## Imm2 Cu2SnTe3(010) on Pnma GeSe(001)
r2SCAN+rVV10 with HSE06 band edges results
remark: this method failed a lab check: a barrier's change between two metals on one substrate
n-type SBH: 1.13 eV
p-type SBH: 0.20 eV

## Sr contact on InP(001)
r2SCAN with HSE06 band edges results
remark: this method failed a lab check: a barrier's change between two contacts on one III–V crystal; this method failed a lab check: a barrier's change between two nitrides or other such compounds on Si or Ge
n-type SBH: 0.01 eV
p-type SBH: 1.32 eV

## WC contact on BeTe(110)
r2SCAN with HSE06 band edges results
remark: this method failed a lab check: a barrier's change between two contacts on one III–V crystal; this method failed a lab check: a barrier's change between two nitrides or other such compounds on Si or Ge
n-type SBH: 1.65 eV
p-type SBH: 0.758 eV

## C2/c Cu₆Sn₅(100) on Fm3̄m Li₂Se(110)
r2SCAN+rVV10 with HSE06 band edges results
remark: this method failed a lab check: a barrier's change between two metals on one substrate
n-type SBH: 1.72 eV
p-type SBH: 1.96 eV

## Fm-3m Au(111) on Pbcn BiVO4(001)
r2SCAN+rVV10 with HSE06 band edges results
remark: this method failed a lab check: a barrier's change between two metals on one substrate
n-type SBH: 0.682 eV
p-type SBH: 2.87 eV

## P6/mmm TaB2(10-11) on F-43m NdPdBi(110)
r2SCAN+rVV10 with HSE06 band edges results
remark: this method failed a lab check: a barrier's change between two metals on one substrate; 4f levels left out
n-type SBH: 0.21 eV
p-type SBH: 0.00 eV

## YB₁₂ contact on O-terminated diamond(111)
r2SCAN with HSE06 band edges results
remark: this method failed its lab check
n-type SBH: 1.29 eV
p-type SBH: 4.01 eV

## Fm3̄m Ag(111) on P6₃/mmc Na₃P(0001)
r2SCAN+rVV10 with HSE06 band edges results
remark: this method failed a lab check: a barrier's change between two metals on one substrate
n-type SBH: -0.0272 eV
p-type SBH: 1.18 eV

## Fm-3m Pd(110) on F-43m ZnS(110)
r2SCAN+rVV10 with HSE06 band edges results
remark: this method failed a lab check: a barrier's change between two metals on one substrate
n-type SBH: 1.59 eV
p-type SBH: 1.82 eV
measured: Pd on ZnS: Schottky barrier for electrons 1.87 eV (300 K, n-type; average where reported values spread)

## AuAl2 on Ge(110)
r2SCAN with HSE06 band edges results
remark: this method failed its lab check
n-type SBH: 0.67 eV
p-type SBH: -0.02 eV

## GdB₂ contact on Si(001)
r2SCAN with HSE06 band edges results
remark: this method failed its lab check; 4f levels left out
n-type SBH: 0.33 eV
p-type SBH: 0.79 eV

## Mg on CdSe(10-10)
r2SCAN with HSE06 band edges results
remark: this method failed a lab check: a barrier's change between two contacts on one III–V crystal; this method failed a lab check: a barrier's change between two nitrides or other such compounds on Si or Ge
n-type SBH: -0.36 eV
p-type SBH: 1.77 eV

## P6₃/mmc AlTi₄N₃(0001) on P3̄m1 Ba₅Ta₄O₁₅(0001)
r2SCAN+rVV10 with HSE06 band edges results
remark: this method failed a lab check: a barrier's change between two metals on one substrate
n-type SBH: 0.37 eV
p-type SBH: 3.98 eV

## Ag(001) bonded to C(111) (diamond type)
r2SCAN+rVV10 with HSE06 band edges results
n-type SBH: 3.69 eV

## ZrSi2 on Si(001), with segregated W
r2SCAN with HSE06 band edges results
remark: this method failed its lab check
n-type SBH: 0.24 eV
p-type SBH: 0.88 eV

## Fm-3m NiSi2(111) on P21/c NdPO4(010)
r2SCAN+rVV10 with HSE06 band edges results
remark: this method failed a lab check: a barrier's change between two metals on one substrate; 4f levels left out
n-type SBH: 3.03 eV
p-type SBH: 4.49 eV

## Pm3̄m Ti₃AlN(100) on I4₁/amd YPO₄(110), lattice match 2
r2SCAN+rVV10 with HSE06 band edges results
remark: this method failed a lab check: a barrier's change between two metals on one substrate
n-type SBH: 2.60 eV
p-type SBH: 5.27 eV

## P6/mmm TaB2(10-11) on Cmce LaOS(201)
r2SCAN+rVV10 with HSE06 band edges results
remark: this method failed a lab check: a barrier's change between two metals on one substrate
n-type SBH: 1.56 eV
p-type SBH: 0.96 eV

## Ti4P3 on GaAs(110)
r2SCAN with HSE06 band edges results
remark: this method failed its lab check
n-type SBH: 0.59 eV
p-type SBH: 0.63 eV

## CuAl2 on Ga2AsSb(001)
r2SCAN with HSE06 band edges results
remark: this method failed its lab check
n-type SBH: 0.07 eV
p-type SBH: 0.34 eV

## Ag(111) on GeO2(110) (rutile structure)
r2SCAN+rVV10 with HSE06 band edges results
n-type SBH: 0.28 eV

## Pa3̄ PdSb₂(100) on I4/mmm Ca₄Bi₂O(001)
r2SCAN+rVV10 with HSE06 band edges results
remark: this method failed a lab check: a barrier's change between two metals on one substrate
n-type SBH: 1.15 eV
p-type SBH: -0.23 eV

## Pd₂Si contact on InAs(110)
r2SCAN with HSE06 band edges results
remark: this method failed a lab check: a barrier's change between two contacts on one III–V crystal; this method failed a lab check: a barrier's change between two nitrides or other such compounds on Si or Ge
n-type SBH: -0.450 eV
p-type SBH: 0.699 eV

## I4/mmm TiAl₃(112) on C2/m Ca₃V₂O₈(201)
r2SCAN+rVV10 with HSE06 band edges results
remark: this method failed a lab check: a barrier's change between two metals on one substrate
n-type SBH: 0.910 eV
p-type SBH: 4.09 eV

## Cmcm Hf₃AlN(001) on Fd3̄m C(111)
r2SCAN+rVV10 with HSE06 band edges results
remark: this method failed a lab check: a barrier's change between two metals on one substrate
n-type SBH: 4.07 eV
p-type SBH: 1.23 eV

## Pnma Co₂Si(001) on P6₃/mmc GaS(0001)
r2SCAN+rVV10 with HSE06 band edges results
remark: this method failed a lab check: a barrier's change between two metals on one substrate
n-type SBH: 0.65 eV
p-type SBH: 1.63 eV

## Tl(0001) bonded to B-type pentoxide-type Nb₂O₅(100)
r2SCAN+rVV10 with HSE06 band edges results
n-type SBH: 0.33 eV

## Ga(010) on Al2O3(0001) (corundum structure)
r2SCAN+rVV10 with HSE06 band edges results
n-type SBH: 4.73 eV

## P4₁2₁2 Ti₅Si₄(001) on I4/mmm Ba₂ZrS₄(001)
r2SCAN+rVV10 with HSE06 band edges results
remark: this method failed a lab check: a barrier's change between two metals on one substrate
n-type SBH: -0.491 eV
p-type SBH: 1.85 eV

## amorphous Al₀.₇Sc₀.₃O₁.₅/GaN
r2SCAN with hybrid band edges results
remark: a learned potential made the glass; this method failed a lab check: barrier for electrons
conduction-band edge of Al₀.₇Sc₀.₃O₁.₅ above that of GaN: 2.309 eV

## La(111) bonded to orthorhombic perovskite-type LaScO₃(001)
r2SCAN+rVV10 with HSE06 band edges results
n-type SBH: 1.43 eV

## Nb3Sn on AlGaAs2(110)
r2SCAN with HSE06 band edges results
remark: this method failed its lab check
n-type SBH: 0.85 eV
p-type SBH: 0.89 eV